Calculated properties

Within PET-MAD-S 1.6 (machine-learned potential), the magnesium cadmium oxide MgCd₂O₃ [P3̄m1] is found to have a unit cell volume (6 atoms) of 70.73 Å³ and a volume per atom of 11.79 Å³.

NaCuHgSiSSe₃ [P1] was studied in DFT (PBEsol), where its unit cell volume (8 atoms) equals 188.5 Å³.

Within DFT (PBEsol), Al₂Tl₂SSe₃ [P3m1] is found to have a unit cell volume of 178.9 Å³ and a number of formula units Z of 1.

MgSb₂O₆ (magnesium antimonate) [C2/m] was studied in r2SCAN+D3(BJ), where its unit cell volume equals 219.1 Å³ and its number of atoms in the cell equals 18.

InBi (indium bismuthide) [P4/nmm] was studied in PET-OMAD-S (machine-learned potential), where its unit cell volume (Z = 2) equals 116.1 Å³.

Within r2SCAN+U, Fe₃O₄ (iron(II,III) oxide) [P2/m] is found to have a unit cell volume of 306.9 Å³, a number of atoms in the cell of 28 and a volume per atom of 10.96 Å³.

CdZn₅S₅Te [P3m1] was studied in MACE-MPA-0 (machine-learned potential), where its unit cell volume equals 267.5 Å³, its number of atoms in the cell equals 12 and its volume per atom equals 22.29 Å³.

TaWN2 [P-3m1] was studied in PET-OMat-S (machine-learned potential), where its unit cell volume (Z = 4) equals 168.9 Å³ and its volume per atom equals 10.55 Å³.

the neodymium manganese silicide NdMn₂Si₂ [I4/mmm] was studied in r2SCAN meta-GGA, where its unit cell volume equals 177.8 Å³, its number of atoms in the cell equals 10 and its volume per atom equals 17.78 Å³.

Within DFT (PBEsol), the platinum silver silicide Pt₅AgSi [P4/mmm] is found to have a unit cell volume (Z = 1) of 107.5 Å³.

Within HSE06+D3, PoSe₂ [C2/m] is found to have a unit cell volume of 177.5 Å³, a number of formula units Z of 2 and a volume per atom of 29.59 Å³.

Sr₂ZnAsBi [Cmc2₁] was studied in r2SCAN meta-GGA, where its unit cell volume (20 atoms) equals 622.8 Å³.

Within MACE-MPA-0 (machine-learned potential), the barium strontium tantalum oxide Ba₃SrTa₂O₉ [P3̄m1] is found to have a unit cell volume of 241.6 Å³ and a number of atoms in the cell of 15.

Within r2SCAN meta-GGA, the iridium platinum boride IrPtB [P2₁/m] is found to have a unit cell volume of 76.50 Å³ and a number of formula units Z of 2.

Within r2SCAN meta-GGA, In₄AsBi₃ [P4̄3m] is found to have a unit cell volume of 286.7 Å³ and a number of formula units Z of 1.

Within r2SCANh, the lithium silver aluminum sulfide Li₃Ag₂Al₅S₁₀ [I4̄] is found to have a unit cell volume of 1628 Å³ and a number of formula units Z of 4.